{"formula": "hexagonal Mn4HgPb", "sg": "P-6m2, #187", "xc": "SevenNet-0 (machine-learned potential)", "volume of the conventional unit cell [Å³]": 108.8, "number of atoms in the cell": 6, "volume per atom [Å³]": 18.13}
{"formula": "gamma titanium aluminide", "xc": "HISS", "volume of the conventional unit cell [Å³]": 31.86, "number of atoms in the cell": 2, "volume per atom [Å³]": 15.93}
{"formula": "SrYSi4", "sg": "I-4m2", "xc": "MS-B86bl", "volume of the conventional unit cell (12 atoms) [Å³]": 256.0}
{"formula": "orthorhombic AgCu5", "sg": "Pmmm, #47", "xc": "r²SCAN", "volume of the conventional unit cell (Z = 1) [Å³]": 74.82}